First-principles data

DFT-r2SCAN gives Al4 Au1 Cu1 Sr2 in Amm2 a convex hull distance ΔE_hull of 16 meV/atom, a cohesive energy of the solid of 3.60 eV/atom, a DOS at the Fermi level of 0.40 per eV per atom, an unrenormalised electronic heat capacity coefficient of 7.60 mJ/(mol K²), a ρ_calc of 5.03 g/cm^3 and a spin-orbit-corrected formation energy per atom of -0.457 eV/atom.

r²SCAN+rVV10 gives Ge1 In1 Te2 in R-3m a convex hull distance ΔE_hull of 91 meV/atom, a cohesive energy of the solid of 3.12 eV/atom, a DOS at the Fermi level of 0.38 per eV per atom, an unrenormalised electronic heat capacity coefficient of 3.60 mJ/(mol K²), a ρ_calc of 6.60 g/cm^3 and a spin-orbit-corrected formation energy per atom of -0.188 eV/atom.

DFT-r2SCAN gives Al3 Co1 Ir2 Zr3 in P-62m a convex hull distance ΔE_hull of 55 meV/atom, a cohesive energy of the solid of 6.03 eV/atom, a DOS at the Fermi level of 0.44 per eV per atom, an unrenormalised electronic heat capacity coefficient of 9.27 mJ/(mol K²), a ρ_calc of 8.78 g/cm^3 and a spin-orbit-corrected formation energy per atom of -0.832 eV/atom.

r²SCAN, harmonic, at constant volume gives Ag6 Fe2 Pb3 S12 Zn1 in I-4 a r²SCAN-calculated harmonic lattice heat capacity Cv at 298 K of 562 J/(mol K).

DFT-r2SCAN predicts that CoPd2 in Pnma has a convex hull distance ΔE_hull of 33 meV/atom, a cohesive energy of the solid of 4.30 eV/atom, a DOS at the Fermi level of 0.60 per eV per atom, an unrenormalised electronic heat capacity coefficient of 4.26 mJ/(mol K²) and a ρ_calc of 10.78 g/cm^3.

DFT-r2SCAN predicts that Mg1 Ni3 Sc4 in Im-3m has a coefficient of linear expansion at 300 K averaged over the three principal axes of 14.94 ppm/°C, a macroscopic Grüneisen parameter at 300 K of 1.800, a Cp(300 K) of 194.96 J/(mol K) and an absolute entropy at 298.15 K of 271.04 J/(mol K).

DFT-r2SCAN gives Al1 Hf1 Sc1 Zn1 in P4mm a convex hull distance ΔE_hull of 74 meV/atom, a cohesive energy of the solid of 4.23 eV/atom, a DOS at the Fermi level of 0.35 per eV per atom, an unrenormalised electronic heat capacity coefficient of 3.32 mJ/(mol K²), a ρ_calc of 7.14 g/cm^3 and a spin-orbit-corrected formation energy per atom of -0.368 eV/atom.

DFT-r2SCAN predicts that La1 Pt1 Si1 Sn1 in P21/m has a convex hull distance ΔE_hull of 0.0 meV/atom, a cohesive energy of the solid of 5.44 eV/atom, a DOS at the Fermi level of 0.34 per eV per atom, an unrenormalised electronic heat capacity coefficient of 3.24 mJ/(mol K²), a ρ_calc of 8.84 g/cm^3 and a spin-orbit-corrected formation energy per atom of -1.048 eV/atom.

PBEsol+DMFT predicts that Co1 Ni1 Zr2 in P21/m (at 8 GPa) has an electronic specific-heat coefficient γ of 8.948 mJ/(mol K²).

PET-MAD, anharmonic (SCPH), at 300 K, on a structure that the potential relaxed and DFT didn't gives MgHf3N4 in Pm-3m (temperature: 300) an equilibrium volume at 300 K (SCPH, MLIP) of 11.40 A^3/atom and a SCPH vibrational entropy S_vib at 300 K (MLIP) of 157.6 J/(mol K).

DFT-r2SCAN predicts that Ca2 In1 Sn1 in P4/mmm has a convex hull distance ΔE_hull of 82 meV/atom, a cohesive energy of the solid of 3.07 eV/atom, a DOS at the Fermi level of 0.45 per eV per atom, an unrenormalised electronic heat capacity coefficient of 4.24 mJ/(mol K²), a ρ_calc of 4.60 g/cm^3 and a spin-orbit-corrected formation energy per atom of -0.618 eV/atom.

DFT-r2SCAN predicts that CaPd2In5 in Immm has a convex hull distance ΔE_hull of 66 meV/atom, a cohesive energy of the solid of 3.29 eV/atom, a DOS at the Fermi level of 0.31 per eV per atom, an unrenormalised electronic heat capacity coefficient of 5.76 mJ/(mol K²) and a ρ_calc of 7.49 g/cm^3.

DFT-r2SCAN gives PdAu3Sn6 in P3m1 a convex hull distance ΔE_hull of 25 meV/atom, a cohesive energy of the solid of 3.56 eV/atom, a DOS at the Fermi level of 0.37 per eV per atom, an unrenormalised electronic heat capacity coefficient of 8.8 mJ/(mol K²), a ρ_calc of 9.91 g/cm^3 and a spin-orbit-corrected formation energy per atom of -0.171 eV/atom.

r²SCAN+rVV10 predicts that Cr1 S1 Se1 in P63mc has an entropy of lattice vibrations at 50 K of 5.7 J/(mol K), an entropy of lattice vibrations at 100 K of 21.6 J/(mol K), an entropy of lattice vibrations at 200 K of 54.3 J/(mol K), an entropy of lattice vibrations at 298 K of 79.5 J/(mol K), an entropy of lattice vibrations at 600 K of 128.7 J/(mol K) and an entropy of lattice vibrations at 1000 K of 166.2 J/(mol K).

PBEsol+DMFT gives Al1 Co3 Rh1 Ti3 in C2221 an electronic specific-heat coefficient γ of 37.128 mJ/(mol K²).

DFT-r2SCAN predicts that Al3 S1 Zr5 in P63/mcm has a convex hull distance ΔE_hull of 19 meV/atom, a cohesive energy of the solid of 5.48 eV/atom, a DOS at the Fermi level of 0.57 per eV per atom, an unrenormalised electronic heat capacity coefficient of 12.06 mJ/(mol K²) and a ρ_calc of 5.30 g/cm^3.